Simulation summary

CuPdTe₃ (P2₁/m, #11)
functional: r2SCAN+rVV10
colour parameter L*: 85
redness (a*): -2
colour coordinate b*: 6
CIELAB chroma: 6

Sr₄InGe₃ (Pmm2, #25)
functional: r²SCAN
colour parameter L*: 71
redness (a*): -4
colour coordinate b*: -4
CIELAB chroma: 5

Ru₅GaGe₄ (P4/mmm, #123)
functional: r²SCAN
colour parameter L*: 73
redness (a*): -1
colour coordinate b*: -7
CIELAB chroma: 7

Y6SbAs2S3 (C2/m)
functional: r²SCAN
colour parameter L*: 53
redness (a*): -3
colour coordinate b*: -11
CIELAB chroma: 11

Ca₂LaCu₂Ge₂ (R3̄m, #166)
functional: r2SCAN+rVV10
colour parameter L*: 71
redness (a*): -3
colour coordinate b*: 2
CIELAB chroma: 4

La₂Pd₆Al (R3̄m, #166)
functional: r²SCAN
colour parameter L*: 76
redness (a*): -3
colour coordinate b*: -1
CIELAB chroma: 4

LiBa₂Ag₄Al₅ (Amm2, #38)
functional: r²SCAN
colour parameter L*: 81
redness (a*): 0.00
colour coordinate b*: 3
CIELAB chroma: 3

Hf₂InB (R3̄m, #166)
functional: r²SCAN
colour parameter L*: 74
redness (a*): -2
colour coordinate b*: 0.00
CIELAB chroma: 2

YFe₆Sn₆ (P6/mmm, #191)
functional: r²SCAN
colour parameter L*: 77
redness (a*): 1
colour coordinate b*: 3
CIELAB chroma: 3

YPd12In3 (P4/mmm)
functional: r²SCAN
colour parameter L*: 84
redness (a*): -5
colour coordinate b*: 7
CIELAB chroma: 9

WPd₆Zn (P4/mmm, #123)
functional: r²SCAN
colour parameter L*: 84
redness (a*): -1
colour coordinate b*: -1
CIELAB chroma: 2

Y₂MnAuC (P4/mmm, #123)
functional: r²SCAN
colour parameter L*: 73
redness (a*): -6
colour coordinate b*: 3
CIELAB chroma: 6

Y₄BiSb₂Se (P2/m, #10)
functional: r2SCAN+rVV10
colour parameter L*: 67
redness (a*): -2
colour coordinate b*: 0.00
CIELAB chroma: 2

Y₂MgIr₂ (Immm, #71)
functional: r²SCAN
colour parameter L*: 74
redness (a*): 2
colour coordinate b*: 2
CIELAB chroma: 3

W2CuP3 (C2/m)
functional: r²SCAN
colour parameter L*: 74
redness (a*): 1
colour coordinate b*: 2
CIELAB chroma: 2

La₂NiIr (P2₁/m, #11)
functional: r²SCAN
colour parameter L*: 81
redness (a*): -1
colour coordinate b*: 4
CIELAB chroma: 4